Calculated properties

Ga1 Si3 Ti2 (Amm2)
functional: DFT-PBEsol
volume of the conventional unit cell: 172.8 Å³
number of atoms in the cell: 12

Co1 In1 Ti2 (P4/mmm)
functional: DFT-r2SCAN
cell volume V (Z = 1): 65.64 Å³